Simulation summary

rev-vdW-DF2 gives Pt2 S2 Se4 Ti1 (space group P3m1) (at p = 0.5 GPa) an electronic density of states near the Fermi level (within about 0.2 eV) of 0.252 states/eV per atom.
r²SCAN gives Fe2 Ga4 Sc1 (space group I4/mmm) (at p = 4 GPa) an electronic density of states near the Fermi level (within about 0.2 eV) of 0.391 states/eV per atom, a spin polarization ratio near the Fermi energy of -25.52 % and a maximum site-projected spin moment of 2.325 μ_B.
BLYP gives Mg1 Mo2 Si2 (space group P4/mbm) an electronic density of states near the Fermi level (within about 0.2 eV) of 0.219 states/eV per atom.
GGA-PBEsol predicts that the (101) facet of Co2 Ni3 (space group I4/mmm) (9.7 Å thick layer) has an electronic density of states near the Fermi level (within about 0.2 eV) of 1.125 states/eV per atom, a spin polarization ratio near the Fermi energy of -73.40 % and a maximum site-projected spin moment of 1.898 μ_B.
optB86b-vdW gives Ti2PdAg (space group Fm-3m) (on the lattice of Sc2PdAg) an electronic density of states near the Fermi level (within about 0.2 eV) of 1.525 states/eV per atom, a mean Fermi velocity ⟨v_F⟩ of 2.129 10⁵ m/s, a spin polarization ratio near the Fermi energy of 34.36 % and a maximum site-projected spin moment of 0.749 μ_B.
HISS predicts that Ta2 W5 (space group R-3m) has an electronic density of states near the Fermi level (within about 0.2 eV) of 0.303 states/eV per atom.
LDA gives Ge2 Nb1 Si2 Ti1 (space group C2) (uniaxially strained by -2.4% along [010]) an electronic density of states near the Fermi level (within about 0.2 eV) of 0.284 states/eV per atom.
TM predicts that NiIn2 (space group Fm-3m) (on the lattice of PdIn2) has an electronic density of states near the Fermi level (within about 0.2 eV) of 0.492 states/eV per atom, a mean Fermi velocity ⟨v_F⟩ of 8.994 10⁵ m/s and a maximum site-projected spin moment of 0.000 μ_B.
GGA-PBEsol gives Ni3In2Te2 (space group C2/m) an electronic density of states near the Fermi level (within about 0.2 eV) of 0.470 states/eV per atom.
TPSS predicts that Ag1 Al5 Mo1 Nb1 (space group Pmm2) has an electronic density of states near the Fermi level (within about 0.2 eV) of 0.338 states/eV per atom.
WC gives B4 Mg1 Si1 (space group P6/mmm) an electronic density of states near the Fermi level (within about 0.2 eV) of 0.156 states/eV per atom.
optB88-vdW gives Pd3Au2AgIn2 (space group R3m) an electronic density of states near the Fermi level (within about 0.2 eV) of 0.349 states/eV per atom.
GGA-PBEsol gives Hf3 S1 (space group R-3c) (same cell size and shape as Ti3S) an electronic density of states near the Fermi level (within about 0.2 eV) of 0.486 states/eV per atom.
MS-B86bl predicts that the (001) facet of C3 Hf2 Zr2 (space group P-1) (16.8 Å thick layer) has an electronic density of states near the Fermi level (within about 0.2 eV) of 0.511 states/eV per atom.
HISS gives Ga1 Ti5 (space group Cmmm) an electronic density of states near the Fermi level (within about 0.2 eV) of 0.840 states/eV per atom.
GGA-PBEsol gives ordered Ge0.5Si2.5C (space group Amm2) (at p = 4.5 GPa) an electronic density of states near the Fermi level (within about 0.2 eV) of 0.163 states/eV per atom.
PBEsol+SOC gives Pt3 Zn4 (space group R-3m) an electronic density of states near the Fermi level (within about 0.2 eV) of 0.370 states/eV per atom.
SCAN+rVV10 predicts that Co1 Ru4 V5 (space group P4/mmm) (remark: doubtful: the average over energy may be far from the value at the Fermi level itself, and can even change the other way) has an electronic density of states near the Fermi level (within about 0.2 eV) of 0.822 states/eV per atom.
r²SCAN+SOC gives Ru2 Ta1 Zr1 (space group P4/mmm) an electronic density of states near the Fermi level (within about 0.2 eV) of 0.769 states/eV per atom.
r²SCAN predicts that Hf3 S1 Se3 Te2 (space group P3m1) has an electronic density of states near the Fermi level (within about 0.2 eV) of 0.157 states/eV per atom.
r²SCAN+D3(BJ) gives Nb5 Te2 (space group I4/mmm) (ε_biax = -1% in the (001) plane) an electronic density of states near the Fermi level (within about 0.2 eV) of 0.799 states/eV per atom, a strain energy per atom of 3.520 meV atom⁻¹ and a half-trace of the in-plane stress tensor (compression negative) of -2.403 GPa.
GGA-PBEsol predicts that the (001) surface of Rb (space group I4/mmm) (10.7 Å film) (remark: doubtful) has an electronic density of states near the Fermi level (within about 0.2 eV) of 1.157 states/eV per atom.
GGA-PBEsol predicts that Mo5 Ta3 (space group Imm2) (+2% equibiaxial strain in (100), other strain components zero) has an electronic density of states near the Fermi level (within about 0.2 eV) of 0.519 states/eV per atom and a half-trace of the in-plane stress tensor (compression negative) of 11.11 GPa.
r²SCAN gives CsCl-type ruthenium monosilicide (-3.6% strain along [111], no Poisson relaxation) an electronic density of states near the Fermi level (within about 0.2 eV) of 0.085 states/eV per atom, a strain energy per atom of 22.66 meV atom⁻¹ and a uniaxial normal stress (compression negative) of -17.44 GPa.